* AgAl (space group P213): SevenNet-l3i5 (machine-learned potential) lowest optical phonon at the zone centre (negative if imaginary) 62.83 cm⁻¹
* RhW₄ (space group No. 166): DFT-PBEsol lowest optical phonon at the zone centre (negative if imaginary) 67.65 cm⁻¹, resistivity from phonons at 300 K (in the basal plane) 52.99 μΩ cm, resistivity from phonons at 300 K (along c) 37.89 μΩ cm, electron-phonon coupling constant λ 1.101, electrons' mean free path at 300 K 1.893 nm
* In₃Ni₂ (space group No. 164), +2% biaxial strain in the (11-20) plane, other dimensions held: DFT-PBEsol lowest optical phonon at the zone centre (negative if imaginary) 101.9 cm⁻¹
* C₄GeMoW₂ (space group No. 156), on the lattice of W2MoSiC4: DFT-r2SCAN lowest optical phonon at the zone centre (negative if imaginary) 48.81 cm⁻¹
* BeCd₄MgSe₂Te₄ (space group No. 5), +1% uniaxial strain along [010]: DFT-r2SCAN lowest optical phonon at the zone centre (negative if imaginary) 35.35 cm⁻¹, mean electronic relative permittivity 6.749, long-wavelength refractive index (mean over directions) 2.598
* 4H-stannic selenide: r²SCAN+rVV10 lowest optical phonon at the zone centre (negative if imaginary) 22.86 cm⁻¹
* Mo₃S₆Te₂W (space group No. 156), +2.4% biaxial strain in the (0001) plane: r²SCAN+rVV10 lowest optical phonon at the zone centre (negative if imaginary) 17.19 cm⁻¹
* ordered W₀.₅Mo₁.₅Ta (space group No. 35): EAM (force field) lowest optical phonon at the zone centre (negative if imaginary) 56.33 cm⁻¹
* Br₅Cs₂In (space group No. 123): DFT-PBEsol lowest optical phonon at the zone centre (negative if imaginary) 27.87 cm⁻¹, mean electronic relative permittivity 3.182, long-wavelength refractive index (mean over directions) 1.784
* ILuMoO₄ (space group No. 12): B3LYP lowest optical phonon at the zone centre (negative if imaginary) 31.19 cm⁻¹
* BaHfO₈V₂ (space group No. 164), +2% biaxial strain in the (10-10) plane: DFT-r2SCAN lowest optical phonon at the zone centre (negative if imaginary) 20.27 cm⁻¹, mean electronic relative permittivity 3.572, long-wavelength refractive index (mean over directions) 1.890
* L10 AuCu (space group No. 123): N12 lowest optical phonon at the zone centre (negative if imaginary) 159.3 cm⁻¹
* CaMg2Cu2 (space group I4/mmm): DFT-r2SCAN lowest optical phonon at the zone centre (negative if imaginary) 115.8 cm⁻¹
* AlRu₂Si₂ (space group No. 164): DFT-PBEsol lowest optical phonon at the zone centre (negative if imaginary) 136.5 cm⁻¹
* MoRu₂Ti₃ (space group No. 123), on the lattice of Zr3MoRu2: DFT-HSE06 lowest optical phonon at the zone centre (negative if imaginary) 72.90 cm⁻¹
* S₆V₂W (space group No. 148): rVV10 lowest optical phonon at the zone centre (negative if imaginary) 25.85 cm⁻¹